First-principles data

- amorphous silicon-oxygen (33.3 at.% Si and 66.7 at.% O), Co dopant on a Si site (Co_{Si}), arithmetic mean over sites: HSE (remark: this method failed its lab check; a learned potential made the glass; HSE06 spreads holes too much in silica; only 2 of 6 sites gave a value) U_eff = E(q+1) + E(q−1) − 2E(q) at q = 0 2.25 eV
- amorphous Ta2O5, F on O's site, mean over sites: HSE (remark: this method failed its lab check; a learned potential made the glass; only 1 of 6 sites gave a value) U_eff = E(q+1) + E(q−1) − 2E(q) at q = 0 -0.04 eV
- amorphous lanthanum-oxygen (40 at.% La and 60 at.% O), Zr dopant on a La site (Zr_{La}), arithmetic mean over sites: HSE (remark: this method failed its lab check; a learned potential made the glass; only 1 of 5 sites gave a value) U_eff = E(q+1) + E(q−1) − 2E(q) at q = 0 -0.27 eV
- amorphous tungsten-oxygen (25 at.% W and 75 at.% O), O-site vacancy (V_{O}), arithmetic mean over sites: HSE (remark: this method failed its lab check; a learned potential made the glass; only 1 of 6 sites gave a value) U_eff = E(q+1) + E(q−1) − 2E(q) at q = -1 0.64 eV
- amorphous tin-oxygen (33.3 at.% Sn and 66.7 at.% O), Cu interstitial (Cu_{i}), arithmetic mean over sites: HSE (remark: this method failed its lab check; a learned potential made the glass) U_eff = E(q+1) + E(q−1) − 2E(q) at q = +2 2.12 eV
- amorphous HfAl2O5, Bi on Al's site, mean over sites: HSE (remark: this method failed its lab check; a learned potential made the glass) U_eff = E(q+1) + E(q−1) − 2E(q) at q = +1 -0.11 eV, U_eff = E(q+1) + E(q−1) − 2E(q) at q = 0 2.95 eV
- amorphous aluminum-nitrogen-oxygen (42.9 at.% Al, 14.3 at.% N and 42.9 at.% O), interstitial N (N_{i}), arithmetic mean over sites: HSE (remark: this method failed its lab check in oxides; a learned potential made the glass) U_eff = E(q+1) + E(q−1) − 2E(q) at q = 0 0.64 eV, U_eff = E(q+1) + E(q−1) − 2E(q) at q = -1 1.01 eV, U_eff = E(q+1) + E(q−1) − 2E(q) at q = -2 -0.62 eV
- amorphous HfSiO4, C on O's site, mean over sites: HSE (remark: this method failed its lab check; a learned potential made the glass) U_eff = E(q+1) + E(q−1) − 2E(q) at q = +1 0.36 eV, U_eff = E(q+1) + E(q−1) − 2E(q) at q = 0 0.38 eV, U_eff = E(q+1) + E(q−1) − 2E(q) at q = -1 0.09 eV